I4/mcm Pt3Ge(101) on P63/mmc Ru(0001) was studied in r2SCAN+rVV10, where its interface separation energy equals 4.37 J m⁻², its shortest film–substrate distance equals 2.61 Å and its work function of the film minus that of the substrate equals 0.245 eV. Within r2SCAN+rVV10, tungsten carbide-structured TaN(10−10) covered by Pb(001) is found to have a work of interfacial separation per unit area of 0.78 J m⁻², an interfacial work of adhesion (bounded above by 2γ of the metal) of 0.78 J m⁻², an equilibrium contact angle of 48 deg and an interface spacing of 2.55 Å.